Q: What does r2SCAN+U give for Cs3Ag2PuBr9 (space group P-3m1)?
A: The ρλ along the worst axis is 189 ×10⁻¹⁶ Ω m² and the transport spin polarization is 97 %.

Q: What does DFT-r2SCAN give for CrNb₃V₂ (space group Cmmm) (+1.2% biaxial strain in the (001) plane)?
A: The longest Nb–neighbour distance in the first coordination sphere is 3.263 Å and the strain along the (001) plane normal is -1.333 %.